Computed values

Calculations on La3SnSb2 in Immm, orthorhombic with r2SCAN+rVV10 yield a resistivity times mean free path along worst axis of 39.3 ×10⁻¹⁶ Ω m².
Calculations on ZrPtPb in F-43m, cubic with r2SCAN+rVV10 yield a density of 12.25 g/cm³, an energy above competing phases of -71 meV/atom and a cohesive energy of 5.90 eV/atom.
Calculations on Nd2PdPtO5 in P4_2/m, tetragonal with DFT (r2SCAN) (remark: 4f moments left out) yield a net magnetic moment of 0.00 μB per atom.
With DFT (r2SCAN), we obtain for La2Co2Zn3 in C2/m a net magnetic moment of 0.00 μB per atom.
Calculations on CsIn7S9 in Pmmn, orthorhombic (temp. 600 K) with r2SCAN+rVV10 yield a frequency below which heat is carried (50%) of 40 cm-1 and a frequency below which heat is carried (90%) of 131 cm-1.
Calculations on tetragonal PdBi2 with r2SCAN+rVV10 yield a formation energy of -0.17 eV per atom.
Calculations on CdS in R3m with r2SCAN + SOC yield a undoped conductivity over relaxation time (900 K) of 0.00032 ×10¹⁸ per Ω m s.
Calculations on K4AuICl2 in P2/m, monoclinic with r2SCAN+rVV10 yield an electron density of states mass of 0.82 m_e, an effective density of conduction states at 300 K of 1.9e+19 per cm³, a distance to the next conduction band of 0.87 eV, a hole mass of 2.0 m_e, a hole density of states mass of 3.4 m_e and an effective density of valence states at 300 K of 1.5e+20 per cm³.
Calculations on MnGaAlSe4 in I-4, tetragonal with r2SCAN+rVV10 yield an energy above hull of 1 meV/atom, a cohesive energy of 3.89 eV/atom and a density of 4.49 g/cm³.
Calculations on AgInTe2 in I-42m, tetragonal ((110) biaxial strain, ε = -1%) with GW (G₀W₀@r2SCAN) yield a calculated smallest direct gap of 1.841 eV. Measurements on unstrained AgInTe2 (I-42d) find a smallest direct gap of 1.12 eV (300 K, absorption).
Calculations on F-43m BP (110)/P4_2/mnm MgF2 (110) with r2SCAN+rVV10 yield a work of separation of 0.199 J/m², a shortest distance across of 1.58 Å and an interface dipole of 0.833 eV.
Calculations on Pt7Ni3 in C2/m (spins ferromagnetic) with BEEF-vdW (remark: doubtful: it includes the strain energy of another functional's geometry) yield a formation energy of -0.05 eV per atom. Experiment gives Pt0.7Ni0.3 (alloy, Fm-3m) a formation enthalpy of -7.238 kJ/mol (298 K, solid solution, from solid Pt and Ni).
With r2SCAN+U, we obtain for NaFeGe2O6 pyroxene an electron density of states mass of 22 m_e, an effective density of conduction states at 300 K of 2.5e+21 per cm³, a distance to the next conduction band of its spin of 0.00 eV, a hole mass of 6.4 m_e, a hole density of states mass of 9.9 m_e and an effective density of valence states at 300 K of 7.8e+20 per cm³.
Calculations on La3SnN2 in Pmmn, orthorhombic with r2SCAN+rVV10 yield a field gradient Vzz (Sn) of 23.6 ×10²¹ V/m², a field gradient's asymmetry (Sn) of 0.26, a field gradient Vzz (N) of -1.00 ×10²¹ V/m², a field gradient's asymmetry (N) of 0.90, a quadrupole coupling size (N) of 0.495 MHz and a highest NQR line (N) of 0.482 MHz.
Calculations on LaIr2Ga2 in I4/mmm, tetragonal with DFT (r2SCAN) (remark: metallic, and in good metals electrons carry most of the heat) yield an electronic thermal conductivity by Wiedemann Franz at 300 K of 34 W/(m K), a bulk over shear modulus of 2.11, a longitudinal sound speed of 4.22 km/s, a transverse sound speed of 2.27 km/s, a mean sound speed of 2.54 km/s, a Debye temperature of 284 K and a minimum lattice thermal conductivity of 0.69 W/(m K).
With DFT (r2SCAN), we obtain for Ti3WRu2 in P4/mmm, tetragonal a formation energy of -0.53 eV per atom.